We ran DFT-r2SCAN on KAs₄O₆Cl (space group P6/mmm) and found that its unit-cell volume is 213.6 Å³, its number of atoms in the cell is 12 and its volume per atom is 17.80 Å³.

When Gd₂TeI₂ (space group R-3m) is calculated with r2SCAN+rVV10, the conventional cell volume (hexagonal axes, Z = 3) is 521.6 Å³.

We ran r2SCAN+rVV10 on MgSiP₂O₈ (space group C2/m) and found that its unit cell volume is 235.4 Å³ and its number of formula units Z is 2.

We ran DFT-r2SCAN on Na4Ag2BiP (space group Amm2) and found that its unit cell volume (Z = 2) is 391.5 Å³ and its volume per atom is 24.47 Å³.

When cubic GeS (space group Fm-3m) is calculated with DFT-PBE, the unit cell volume is 161.1 Å³ and the number of atoms in the cell is 8.

We ran MACE-MPA-0 (machine-learned potential) on Sr₂SiGeO₆ (space group P2₁) and found that its unit cell volume is 308.4 Å³, its number of formula units Z is 2 and its volume per atom is 15.42 Å³.

When Y6NiI10 (space group P-1) is calculated with r2SCAN+rVV10, the unit cell volume is 615.4 Å³, the number of formula units Z is 1 and the volume per atom is 36.20 Å³.

We ran MS1 on ZrVSn (space group I4/mmm) and found that its cell volume is 233.0 Å³, its number of formula units Z is 4 and its volume per atom is 19.42 Å³.

We ran r2SCANh on zinc-blende AlP and found that its unit-cell volume (Z = 4) is 164.0 Å³.

We ran DFT-r2SCAN on Hg₂Mg₃ZnS₆ (space group Cm) and found that its volume of the unit cell (Z = 2) is 557.3 Å³ and its volume per atom is 23.22 Å³.

We ran rev-vdW-DF2 on Bi₄SeS₂Te₃ (space group Pm) and found that its unit cell volume (20 atoms) is 614.3 Å³.

We ran DFT-r2SCAN on Cu₃Si₂ (space group R-3m) and found that its volume of the unit cell (hexagonal axes) is 182.8 Å³ and its number of atoms in the cell is 15.